{"compound": "GeSiCSn", "space_group": "Pmm2", "system": "(010) surface, 9.4 Å film", "method": "DFT (r2SCAN)", "mean distance to the nearest neighbour [Å]": 2.191, "distance between the film's outermost nuclei [Å]": 8.615, "shortest distance between two atoms [Å]": 1.931}
{"compound": "Sc5PtAu4", "space_group": "P4/mmm, no. 123", "system": "(101) slab, 6.6 Å thick", "method": "DFT (r2SCAN)", "mean distance to the nearest neighbour [Å]": 2.732, "distance between the film's outermost nuclei [Å]": 5.585, "shortest distance between two atoms [Å]": 2.590}
{"compound": "ZrCo2P2", "space_group": "P-3m1, no. 164", "system": "(11-20) slab, 7.3 Å thick", "method": "DFT (r2SCAN)", "mean distance to the nearest neighbour [Å]": 2.231, "distance between the film's outermost nuclei [Å]": 5.641, "shortest distance between two atoms [Å]": 2.100}
{"compound": "Tl2HgSiTe4", "space_group": "I-42m, no. 121", "system": "(001) slab, 17.5 Å thick", "method": "DFT-PBEsol", "mean distance to the nearest neighbour [Å]": 2.797, "distance between the film's outermost nuclei [Å]": 16.40, "shortest distance between two atoms [Å]": 2.483}